First-principles data

With r2SCAN, we obtain for Cd2OSe (P4/nmm) a volume per atom of 19.0 Å³ per atom.

With r2SCAN, we obtain for VInCa2O6 (P2_1/c) (evaluated at temperature T = 300 K) a κph ∥ a of 3.4 W m⁻¹ K⁻¹, a κL along b of 3.2 W m⁻¹ K⁻¹ and a lattice thermal conductivity along [001] of 3.6 W m⁻¹ K⁻¹.

Calculations on Tl4CrBr6 (P4/mnc) with r2SCAN+U+rVV10 yield a heat of formation of -0.96 eV atom⁻¹.

Calculations on IrRuVMg (F-43m) with r2SCAN (remark: metallic, and in good metals electrons carry most of the heat) yield a ratio of bulk to shear moduli (K/G) of 1.90, a speed of sound (longitudinal) of 5.90 km/s, a sound velocity vT (shear mode) of 3.28 km/s, a Debye velocity of 3.65 km/s, a θ_Debye of 453 K and a minimum lattice thermal conductivity κ_min of 1.2 W m⁻¹ K⁻¹.

Calculations on AlSrTiOx glass (Al:Sr:Ti = 50:32:18) with r2SCAN+rVV10 (remark: a learned potential made the glass) yield a material density of 3.62 g/cm^3.

With r2SCAN+SOC, we obtain for Sc2BiNa3Se6 (C2/m) an Eg (r2SCAN+SOC) of 2.16 eV.

When PbLi2GeS4 (I-42m) is measured, the band gap is 2.41 eV (tetragonal). With CAM-B3LYP, we obtain for PbLi2GeS4 (I-42m) (structure relaxed at the r²SCAN level) a calculated electronic band gap of 5.64 eV.

Calculations on OsSrK2O6 (I4/m) with r2SCAN shifted to the HSE06 gap yield a refractive index in the long-wavelength limit of 2.24, an ε∞ of 5.03, a real part of the complex refractive index at 589 nm of 2.49, a birefringence in the long-wavelength limit of 0.008, an optical anisotropy Δn (589 nm) of 0.013 and a direct absorption edge (α = 1 μm⁻¹) of 2.63 eV.

Calculations on Al4Co6NbTa (I4/mmm) (-2.25% (001) biaxial strain, out-of-plane dimension fixed) with MACE-MPA-0 (machine-learned potential) yield a lowest zone-center optical phonon frequency (negative if imaginary) of 102.8 cm^-1.

With r2SCAN, we obtain for Al2ZnS4 (P-42m) a density of states effective mass for electrons of 1.1 m_e, an effective density of states for electrons at T = 300 K of 2.8e+19 per cm³, a splitting between the lowest and second-lowest conduction bands of 0.00 eV, a hole effective mass of 1.2 m_e, a mdh* of 7.4 m_e and an effective density of states in the valence band at 300 K of 5e+20 per cm³.

With r2SCAN, we obtain for AuLi3O3 (P4_2/mnm) a heat of formation of -1.50 eV atom⁻¹.

Calculations on PdZnMgO4 (Imma) with r2SCAN yield a mean vibrational wavenumber of the Mg sublattice of 358 cm^-1, a mean vibrational wavenumber of the Zn sublattice of 180 cm^-1, a mean vibrational wavenumber of the Pd sublattice of 269 cm^-1 and a mean vibrational wavenumber of the O sublattice of 481 cm^-1.

With r2SCAN, we obtain for CaAgP (P21/m) a shear modulus of elasticity of 44.8 GPa, a Young's modulus of 112 GPa, a lateral contraction ratio ν of 0.25, a D_calc of 4.97 g/cm^3, a bulk modulus −V(∂P/∂V) of 73.0 GPa and a universal anisotropic index of 0.03.

With r2SCAN+rVV10 with HSE06 band edges, we obtain for a selenium interstitial in BaB2Se4 (Cccm) (defect formation energy minimized over growth conditions) a defect formation enthalpy with the Fermi energy at midgap of 0.87 eV.

Calculations on Cu3SrGe2 (C2/m) with r2SCAN yield a Sr 4d contribution to N(EF) in states per eV per Sr atom of 0.42, a Cu 3d contribution to N(EF) in states per eV per Cu atom of 0.15, a Ge 4s contribution to N(EF) in states per eV per Ge atom of 0.031 and a Ge 4p contribution to N(EF) in states per eV per Ge atom of 0.60.

With r2SCAN, we obtain for BeKP3O9 (P2_12_12_1) (evaluated at temperature T = 300 K) a 3rd-order/2nd-order force ratio in percent for thermal displacements with classical statistics of 13.

With r2SCAN, we obtain for La2CaS2F4 (I4/mmm) a specific heat at constant volume at 298 K of 0.445 kJ/(kg K).

With HSE06+SOC, we obtain for ZrS2 (R-3m) an undoped electrical conductivity over relaxation time along the a axis at 900 K of 0.00098 ×10¹⁸ per Ω m s and an undoped electrical conductivity over relaxation time along the c axis at 900 K of 0.0010 ×10¹⁸ per Ω m s.

Calculations on La6Ga24Sb29 (P-3m1) with PBEsol yield a bulk modulus of 51 GPa.

With r2SCAN with HSE06's shift, we obtain for amorphous Ti36Ta26Y20Zr18 oxide (remark: a learned potential made the glass) a calculated Tauc-plot optical bandgap of 4.27 eV and a RI at 633 nm of 2.213.

With r2SCAN, we obtain for substitutional iron on the cobalt site (site 2 of 2) in Al2PtCo2IrTi2 (P-4m2) (25% Fe doping) a unit cell dimension a of 4.263 Å, a cell length c of 6.014 Å, a doped-site bond distance d_avg, averaged over the 8 nearest neighbours of 2.609 Å and a relative change in volume per atom of -0.344 %.

With r2SCAN+rVV10, we obtain for AgGaI2Br2 (P1) an energy above the convex hull of 4 meV/atom, an E_coh of 2.63 eV atom⁻¹, a D_calc of 4.69 g/cm^3 and a DFT+SOC formation energy of -0.612 eV atom⁻¹.

Calculations on Ga3NiLa4 (Pmm2) with SG4 yield a volume per atom of 25.2 Å³ per atom.

Calculations on a bilayer with WSTe on top of zirconium diselenide with HSE06 with r2SCAN's spin-orbit shift (remark: unreliable, as it has next to no gap) yield a calculated band gap of ZrSe2 of 1.08 eV and a calculated band gap of WSTe of 1.65 eV.